Calculated properties

At the hybrid DFT (HSE06) level, Cs₃MnF₇ (P4/mbm) (anion: F) shows a hydrolysis energy (forming HF) of -0.60 eV per H₂O.